Computed values

r2SCAN+SOC run on In5AgSe4S4 in P-42m, negative charge carriers (e⁻) (remark: The undoped crystal's own electrons and holes change the coefficient by 10 μV/K or more up to 10¹⁸ per cm³ at 900 K, and the second set's often at heavier doping and lower temperature too. Those values hang on the gap, and on giving electrons and holes the same relaxation time. r2SCAN usually makes a gap too narrow. HSE06 gives these bands a gap of 1.21 eV) finished: thermopower S with 1e+18 carriers/cm³ at 600 K = -357 μV K⁻¹, thermopower S with 1e+19 carriers/cm³ at 600 K = -176 μV K⁻¹, thermopower S with 1e+20 carriers/cm³ at 600 K = -58 μV K⁻¹
DFT-r2SCAN run on CaBi2HfO6 in R3 finished: second-order elastic constant C15 = -13.1 GPa